Within DFT-PBEsol, Zr3C2 (space group P-3m1) is found to have a density of states within about 0.2 eV of the Fermi level of 0.478 states/eV per atom.
Within r2SCAN+rVV10, the (110) face of ZrPdIn2 (space group Cmcm) (8.1 Å film) is found to have a density of states within about 0.2 eV of the Fermi level of 0.497 states/eV per atom.
SrCa2Ga4 (space group Immm) (+3.6% biaxial strain in the (001) plane) was studied in MS-PBEl, where its density of states within about 0.2 eV of the Fermi level equals 0.573 states/eV per atom, its energy relative to the unstrained cell equals 18.43 meV/atom and its mean in-plane stress, positive in tension equals 2.657 GPa.
tantalum metal (space group Cccm) was studied in OFR2, where its density of states within about 0.2 eV of the Fermi level equals 0.822 states/eV per atom.
Within DFT-HSE06, ZrGe2 (space group I4/mmm) is found to have a density of states within about 0.2 eV of the Fermi level of 0.655 states/eV per atom and a mean Fermi velocity of 5.978 10⁵ m/s.
The (001) face of B19 VPt (4.7 Å film) was studied in DFT-HSE06, where its density of states within about 0.2 eV of the Fermi level equals 0.933 states/eV per atom.
Within WC, PtNi5 (space group P-62m) is found to have a density of states within about 0.2 eV of the Fermi level of 1.830 states/eV per atom, a spin polarisation near the Fermi level of -79.99 % and a largest spin moment on one atom of 0.724 μB.
Within DFT-r2SCAN, Hf2Ga3 (space group P-1) is found to have a density of states within about 0.2 eV of the Fermi level of 0.519 states/eV per atom.
Within DFT (LDA), TiTaMn (space group I4mm) is found to have a density of states within about 0.2 eV of the Fermi level of 0.978 states/eV per atom and a mean Fermi velocity of 3.163 10⁵ m/s.
Rb2PdF5 (space group P4/mmm) (-1.2% biaxial strain in the (100) plane) was studied in rev-vdW-DF2 (remark: doubtful: the average over energy may be far from the value at the Fermi level itself, and can even change the other way), where its density of states within about 0.2 eV of the Fermi level equals 0.069 states/eV per atom.
Within DFT-HSE06, ordered Ca0.5Sr1.5Zn (space group P4mm) is found to have a density of states within about 0.2 eV of the Fermi level of 0.817 states/eV per atom.
Within DFT (LDA), the (110) face of Fe2Pd3Au (space group P4/mmm) (7.7 Å film) is found to have a density of states within about 0.2 eV of the Fermi level of 0.872 states/eV per atom and a largest spin moment on one atom of 3.248 μB.